First-principles data

formula; space group; theory; remark; result
BaAcPt2Sb2; P-3m1; PBEsol; -; "volume of the unit cell 166.4 Å³; number of atoms in the cell 6"
Ga4 N5 Sc1; #119; MACE-MPA-0 (machine-learned potential); -; volume of the conventional unit cell (20 atoms) 243.9 Å³
V5MoC4; P4/m; HSE06; -; "unit cell volume (Z = 1) 93.70 Å³; volume per atom 9.370 Å³"
Bi3 Tl5; #140; LDA; -; "conventional cell volume 932.2 Å³; number of formula units Z 4"
Ga2 Mg3 O4; #164; r2SCAN; -; "volume of the unit cell 705.6 Å³; number of atoms in the cell 63; volume per atom 11.20 Å³"
SrGaP; P3m1; PBEsol; -; "cell volume V 71.17 Å³; number of formula units Z 1; volume per atom 23.72 Å³"
Ti4InSiN2; P-6m2; LDA; -; cell volume (8 atoms) 101.7 Å³
F4 Mn1 Zn1; #2; PBEsol; not the ground state; "unit-cell volume 289.3 Å³; number of formula units Z 4"
Mo1 Pt1 Zr2; #225; r2SCAN; -; "unit cell volume 292.6 Å³; number of formula units Z 4"
Fe2Co3Mn3; Pmmm; PET-OMat-S (machine-learned potential); -; "cell volume 87.34 Å³; number of formula units Z 1"
Ir1 Nb14 Pt1; #65; r2SCAN; -; "cell volume V (Z = 2) 559.7 Å³; volume per atom 17.49 Å³"
Pt2 Rh3 Ru2; #12; HSE06; -; unit cell volume (Z = 2) 193.7 Å³
Cd3SbI3; Pm; BLYP; -; "unit cell volume 328.6 Å³; number of atoms in the cell 7"
La1 Li1 O1 S1; #129; CHGNet 0.3.0 (machine-learned potential); -; "volume of the conventional unit cell 139.8 Å³; number of formula units Z 2; volume per atom 17.47 Å³"
alpha-PtO2; P-3m1; r2SCAN+rVV10; -; "cell volume V 33.96 Å³; number of formula units Z 1"
orthorhombic ZnSnN2; Pna21; r2SCAN; -; "conventional cell volume 215.5 Å³; number of formula units Z 4"